{"compound": "Li3 Mn1 Pu2 Se6", "space_group": "#12", "method": "HSE", "calculated spin-resolved band gap (one channel) [eV]": 3.18}
{"compound": "quadruple perovskite EuCu3Mn4O12", "method": "HSE", "calculated spin-resolved band gap (one channel) [eV]": 2.47}
{"compound": "Al7 Mg5 O16", "space_group": "#10", "method": "HSE", "calculated spin-resolved band gap (one channel) [eV]": 7.15}
{"compound": "Ca3Mn2CmO8", "space_group": "#99", "method": "HSE", "calculated spin-resolved band gap (one channel) [eV]": 3.75}
{"compound": "C2 K3 O6", "space_group": "#58", "method": "HSE", "calculated spin-resolved band gap (one channel) [eV]": 6.64}